DFT results

formula & symmetry & functional & result \\
\hline
CuInO2 & P-6m2 & PW91 & unit-cell volume 54.84 Å³; number of atoms in the cell 4 \\
Ti2Ru & I4/mmm & r2SCAN meta-GGA & unit cell volume (Z = 2) 91.02 Å³ \\
PrAs & Fm-3m & PBE+D3 & unit-cell volume 218.1 Å³; number of atoms in the cell 8 \\
tetragonal V₅MoSi₂ & P4̄m2 & GGA-PBE & unit cell volume (8 atoms) 106.2 Å³; volume per atom 13.27 Å³ \\
tetragonal Sr₂Pt₄AgAs₃ & P4̄m2 & r2SCAN meta-GGA & unit-cell volume (Z = 1) 202.3 Å³; volume per atom 20.23 Å³ \\
rhombohedral Au₂Ag₃ & R3̄m & EAM (force field) & unit-cell volume (hexagonal axes) 252.5 Å³; number of formula units Z 3; volume per atom 16.83 Å³ \\
InSbTe2 & R-3m & r²SCAN+rVV10 & unit cell volume (hexagonal axes, Z = 3) 376.0 Å³; volume per atom 31.33 Å³ \\
trigonal AlBP₂ & P3m1 & MACE-MPA-0 (machine-learned potential) & volume of the unit cell 63.78 Å³; number of formula units Z 1 \\
Ba5In4Sn4Br2 & R-3m & r²SCAN+rVV10 & volume of the conventional unit cell (hexagonal axes) 1564 Å³; number of formula units Z 3; volume per atom 34.75 Å³ \\
SrO3 & Aea2 & WC & unit cell volume 227.5 Å³; number of formula units Z 4 \\
C3H10Cl2N2O4 & P-1 & rVV10 & unit cell volume 402.8 Å³; number of atoms in the cell 42 \\
tetragonal SrCaAg₂ & P4/mmm & r²SCAN+D3(BJ)-ATM & unit-cell volume 106.7 Å³; number of atoms in the cell 4 \\
tetragonal WMoO₆ & P4mm & GGA-PBE & volume of the unit cell 115.5 Å³; number of atoms in the cell 8 \\
Ti2Ni2InSb & I-42d & r2SCAN meta-GGA & conventional cell volume (24 atoms) 411.5 Å³; volume per atom 17.15 Å³ \\
Li6Mn5O12 & C2/m & r²SCAN+U & volume of the conventional unit cell 438.8 Å³; number of formula units Z 2 \\
rhombohedral Sb₂Te₃ & R3̄m & GGA-PBE & unit cell volume (hexagonal axes) 535.1 Å³; number of formula units Z 3 \\
cubic V₄SiSe₈ & F4̄3m & SevenNet-0 (machine-learned potential) & unit cell volume (Z = 4) 1060 Å³ \\
monoclinic Nd₂Ti₂O₇ & P2₁ & HSE06 hybrid DFT & unit cell volume (44 atoms) 542.5 Å³ \\
alpha-Zr & - & PET-OMat-S (machine-learned potential) & unit-cell volume 46.79 Å³; number of atoms in the cell 2; volume per atom 23.39 Å³ \\
cubic NbNiSi & F4̄3m & GGA-PBE & unit cell volume 182.2 Å³; number of formula units Z 4; volume per atom 15.19 Å³ \\
cubic Cs₂ScRe(CN)₆ & Fm3̄m & r²SCAN+rVV10 & cell volume 1235 Å³; number of atoms in the cell 64 \\
orthorhombic Sc₂Ag₃Ge₃ & Amm2 & r2SCAN meta-GGA & cell volume V (Z = 20) 2914 Å³ \\
tetragonal Ti₃Au & I4/mmm & TPSS & cell volume 131.9 Å³; number of atoms in the cell 8 \\
La3RuGa3Ge2 & P-62m & r2SCAN meta-GGA & unit cell volume (Z = 1) 202.0 Å³ \\